Simulation summary

With DFT (PBEsol), we obtain for a BaZnTiSe4(100) slab [P4/nbm] (16.3 Å thin film) a surface energy of 0.23 J/m2. With r2SCAN meta-GGA, we obtain for a V8Cr2Ir(51-1) slab [C2/m] (terminated by V8Cr2Ir over V8Cr2Ir) a surface energy of 3.03 J/m2.